monoclinic CF3LiO3S (space group P21/c, no. 14)
functional: r²SCAN+rVV10
S_vib(50 K): 30.6 J/(mol K)
S_vib(100 K): 68.4 J/(mol K)
S_vib(200 K): 129.6 J/(mol K)
S_vib(298 K): 180.0 J/(mol K)
S_vib(600 K): 297.0 J/(mol K)
S_vib(1000 K): 399.6 J/(mol K)

triclinic BaF7Sb (space group P-1, no. 2)
functional: r2SCAN
S_vib(50 K): 32.4 J/(mol K)
S_vib(100 K): 87.3 J/(mol K)
S_vib(200 K): 180.0 J/(mol K)
S_vib(298 K): 250.2 J/(mol K)
S_vib(600 K): 391.5 J/(mol K)
S_vib(1000 K): 502.2 J/(mol K)

tetragonal Ba3Cu2F2O4 (space group I4/mmm, no. 139)
functional: r2SCAN
S_vib(50 K): 26 J/(mol K)
S_vib(100 K): 95 J/(mol K)
S_vib(200 K): 221 J/(mol K)
S_vib(298 K): 314 J/(mol K)
S_vib(600 K): 494 J/(mol K)
S_vib(1000 K): 631 J/(mol K)

trigonal AsIrO6Zn (space group P-31c, no. 163)
functional: r2SCAN
S_vib(50 K): 9.9 J/(mol K)
S_vib(100 K): 38.7 J/(mol K)
S_vib(200 K): 102.6 J/(mol K)
S_vib(298 K): 160.2 J/(mol K)
S_vib(600 K): 292.5 J/(mol K)
S_vib(1000 K): 400.5 J/(mol K)

Cu2ScAlO4 (space group P-3m1)
functional: r2SCAN
S_vib(50 K): 13.6 J/(mol K)
S_vib(100 K): 43.2 J/(mol K)
S_vib(200 K): 103.2 J/(mol K)
S_vib(298 K): 156.8 J/(mol K)
S_vib(600 K): 276.0 J/(mol K)
S_vib(1000 K): 372.8 J/(mol K)

hexagonal SeSn3Zr5 (space group P63/mcm, no. 193)
functional: r2SCAN
S_vib(50 K): 28.8 J/(mol K)
S_vib(100 K): 106.2 J/(mol K)
S_vib(200 K): 232.2 J/(mol K)
S_vib(298 K): 315.0 J/(mol K)
S_vib(600 K): 468.0 J/(mol K)
S_vib(1000 K): 582.3 J/(mol K)

tetragonal FeNiO6Te (space group P42nm, no. 102)
functional: r²SCAN+U
S_vib(50 K): 5.4 J/(mol K)
S_vib(100 K): 27.9 J/(mol K)
S_vib(200 K): 90.9 J/(mol K)
S_vib(298 K): 150.3 J/(mol K)
S_vib(600 K): 283.5 J/(mol K)
S_vib(1000 K): 392.4 J/(mol K)

trigonal F6RhZn (space group P-31c, no. 163)
functional: r2SCAN
S_vib(50 K): 14.4 J/(mol K)
S_vib(100 K): 52.0 J/(mol K)
S_vib(200 K): 129.6 J/(mol K)
S_vib(298 K): 191.2 J/(mol K)
S_vib(600 K): 316.8 J/(mol K)
S_vib(1000 K): 416.0 J/(mol K)